compound & symmetry & case & measured & method & remark & result \\
\hline
Ba2Zn3Se5 & Cm & - & - & r2SCAN & - & calculated direct band gap 2.14 eV \\
Ca$_{2}$MgRh$_{4}$Ga$_{3}$ & P$\bar{4}$m2 & - & - & r2SCAN & - & lightness (L*) 81; CIE 1976 a* coordinate 1; b* coordinate in CIELAB colour space 4; C* 4 \\
Mg$_{2}$Co$_{2}$Al & Immm & - & - & r2SCAN & - & elastic constant C$_{44}$ 15.7 GPa; elastic constant C$_{55}$ 36.5 GPa; elastic constant C$_{66}$ 45.2 GPa \\
CaLa$_{2}$O$_{4}$ & Fd$\bar{3}$m & - & - & r2SCAN & - & incompressibility 96 GPa \\
(001)-oriented TaNb$_{11}$ surface & Immm & film thickness 4.9 Å & - & PBEsol & - & density of states N(E) averaged over approximately E$_{F}$ ± 0.2 eV 0.843 states/eV per atom \\
BaCaSb & P4/nmm & neutral Ba-on-Ca antisite, 24-atom cell & - & r2SCAN & - & density of states N(E) averaged over approximately E$_{F}$ ± 0.4 eV 1.110 states/eV per atom \\
TaNbRu & P3m1 & - & - & r2SCAN & - & volume 16 Å³/atom \\
Li$_{2}$CrF$_{6}$ & P2$_{1}$/c & - & - & r2SCAN+U & - & Cr local moment 1.64 Bohr magnetons \\
GdMoO$_{4}$F & P2$_{1}$/c & absolute temperature 300 K & - & r2SCAN & - & frequency at which the normalised accumulated lattice thermal conductivity for 100 nm crystallites reaches 50% 53 cm⁻¹; frequency at which the normalised accumulated lattice thermal conductivity for 100 nm crystallites reaches 90% 410 cm⁻¹ \\
amorphous Al61Mg17Ge14Si8 oxide & - & - & - & r2SCAN+rVV10 & a learned potential made the glass; this method failed its lab check; its conductivities tend to be low & Allen-Feldman thermal conductivity at 100 K 0.524 W/(m K); Allen-Feldman thermal conductivity at 150 K 0.798 W/(m K); Allen-Feldman thermal conductivity at 200 K 1.00 W/(m K); Allen-Feldman thermal conductivity at 250 K 1.15 W/(m K); Allen-Feldman thermal conductivity at 400 K 1.39 W/(m K); Allen-Feldman thermal conductivity at 500 K 1.47 W/(m K) \\
Ra$_{2}$EuSbO$_{6}$ & Fm$\bar{3}$m & - & - & r2SCAN & - & convex hull distance ΔE$_{hull}$ 0.0 meV per atom; E$_{coh}$ 5.15 eV atom⁻¹; ρ 8.59 g/cm3 \\
Mg$_{2}$Cd$_{2}$S$_{3}$Se & R3m & - & - & PET-OMat-S (machine-learned potential) & - & elastic modulus C$_{44}$ 15.10 GPa; Poisson's ratio from the Hill-averaged bulk and shear moduli 0.346; longitudinal sound speed in the polycrystalline material 4.511 km/s; polycrystalline shear wave velocity 2.188 km/s; Debye temperature from elastic wave velocities 248.8 K \\
Cu3Mn2O8 & P-1 & - & - & r2SCAN+U & - & closest Mn–O contact distance 1.65 Å; closest Cu–O contact distance 1.89 Å \\
Tc2P3 & C2/m & electrons & - & r2SCAN with spin–orbit coupling & The undoped crystal's own electrons and holes change the coefficient by 10 μV/K or more up to 10²¹ per cm³ at 300 K, up to 10²¹ at 600 K and up to 10²¹ at 900 K, and the second set's often at heavier doping and lower temperature too. Those values, of which some even have their sign reversed, hang on the overlap, and on giving electrons and holes the same relaxation time. r2SCAN can close a real gap. HSE06 gives these bands no gap & Seebeck coefficient at 300 K and a carrier concentration of 1e+18 cm⁻³ 7 uV/K; Seebeck coefficient at 300 K and a carrier concentration of 1e+19 cm⁻³ 7 uV/K; Seebeck coefficient at 300 K and a carrier concentration of 1e+20 cm⁻³ 7 uV/K; Seebeck coefficient at 300 K and a carrier concentration of 1e+21 cm⁻³ 1 uV/K \\
cubic TiS$_{2}$ & - & - & TiS2 (hexagonal, P-3m1): formation enthalpy = -407.1 kJ/mol (298 K) & r2SCAN & - & formation enthalpy -1.5 eV atom⁻¹ \\
Nb$_{2}$MoB$_{2}$ & P4/mbm & - & - & r2SCAN & - & small-sphere absorption in water over the 400–700 nm range 9.7 μm²/μm³; small-sphere absorption in water over the 700–1350 nm range 3.9 μm²/μm³ \\
TaN-terminated ε-Fe2N-structured Ta$_{2}$N(10$\bar{1}$1) covered by AgMg(110) & - & - & - & r2SCAN+rVV10 & - & interfacial work of separation 2.07 J/m²; adhesion energy W$_{ad}$ (capped at twice the metal's surface energy) 2.07 J/m²; wetting angle 25.3 degrees; interface spacing 2.09 Å \\
orthorhombic BeSiN$_{2}$ & - & - & - & diffusion Monte Carlo on cohesion (with LDA's fixed nodes) & - & DMC cohesive energy 5.90 eV atom⁻¹ \\
(10$\bar{1}$2)-oriented Ba$_{2}$SrMg$_{2}$Cu$_{2}$P$_{4}$ surface & P$\bar{3}$m1 & - & - & r2SCAN & - & VBM depth below vacuum 2.6 eV \\
L12 ScPt$_{3}$ & - & - & - & revTPSS & - & net spin moment 0.0 μB/atom \\
KNaS$_{2}$O$_{7}$ & P$\bar{1}$ & - & - & r2SCAN & - & max. polar LO freq. 1354 cm⁻¹ \\
C$_{7}$H$_{11}$ClN$_{2}$OS & C2 & - & - & r2SCAN with spin–orbit coupling & - & spin-splitting energy ΔE (VB) 0.00 meV; conduction-band spin splitting Δ$_{c}$ 0.00 meV \\
(110)-oriented Ti$_{4}$C$_{3}$N surface & Pm$\bar{3}$m & terminated by half a layer of Ti$_{2}$C$_{2}$, with Ti$_{2}$CN beneath & - & r2SCAN & - & surface energy per unit area 2.6 J/m² \\
LaMgPd & P$\bar{6}$2m & - & - & r2SCAN & - & lattice vibrational free energy at 50 K 22 meV per atom; lattice vibrational free energy at 100 K 15 meV per atom; lattice vibrational free energy at 200 K -12 meV per atom; lattice vibrational free energy at 298 K -50 meV per atom; lattice vibrational free energy at 600 K -211 meV per atom; lattice vibrational free energy at 1000 K -485 meV per atom \\
CaW2O6 & C2/m & at 600 K & - & r2SCAN+U & - & a-axis lattice thermal conductivity of a single 100 nm grain 3.0 W/(m K); lattice contribution to the thermal conductivity along b within one grain of size 100 nm 3.2 W/(m K); phonon thermal conductivity in the c direction inside one 100 nm grain 1.6 W/(m K) \\
ZnNpF$_{6}$ & Fm$\bar{3}$m & - & - & r2SCAN & - & μ$_{0M}$ 0.24 T \\
V3MoFe2 & Cmmm & - & - & r2SCAN with spin–orbit coupling & - & anisotropy constant K 0.045 MJ/m³; magnetocrystalline anisotropy (MCA) 0.0044 meV per magnetic atom; spin-only saturation magnetization μ₀M_s 0.20 T \\
CaPt$_{2}$Al & Pmmn & - & - & r2SCAN & - & incompressibility 72 GPa \\
Sc4Pd3Ge & R-3m & - & - & r2SCAN & - & DOS at E$_{F}$ 0.64 per eV per atom \\
Pb$_{8}$Ti$_{15}$TcO$_{39}$N & Cm & - & - & r2SCANh & - & calculated bandgap energy 2.0 eV \\
Ca2AgGa7 & P4mm & - & - & r2SCAN & - & resistivity × MFP, worst axis 147 ×10⁻¹⁶ Ω m² \\
LaScGe$_{2}$O$_{7}$ & C2 & - & - & r2SCAN & - & energy spacing of the two uppermost valence bands 0.17 eV \\